Simulation summary

Crystal & Space group & Theory & Remark & Magnetic moment [μB per formula unit] \\
\hline
MgCuBr$_{4}$ & C2/m & r²SCAN+rVV10 & - & 0.00 \\
FeCo5Al4 & P4/mmm & LDA & - & 4.94 \\
TlCuO & Cmcm & r²SCAN+U & - & 0.00 \\
RhKTe & P4/nmm & r²SCAN+rVV10 & the magnetic order is undecided & 0.00 \\
GaAl$_{3}$Ni$_{10}$Mn$_{2}$ & Amm2 & r2SCAN & another spin order may be lower & 9.64 \\
V$_{5}$Cs$_{2}$O$_{13}$ & I4mm & r²SCAN+U & - & 0.00 \\
Mn2Ni2N & I4/mmm & PBE & - & 0.00 \\
C1b MnNiSb & - & PBEsol & - & 4.00 \\